formula; symmetry; method; result
nickel titanium; #129; PET-OMat-S (machine-learned potential); "unit cell volume 54.32 Å³; number of formula units Z 2"
C13H18N2O7; #1; r²SCAN+rVV10; "unit cell volume (Z = 1) 343.2 Å³; volume per atom 8.580 Å³"
WNb; Pm-3m; DFT (PBE); "unit cell volume 33.86 Å³; number of formula units Z 1"
Sc2HfAu2; P-3m1; SCAN; unit cell volume (Z = 1) 107.3 Å³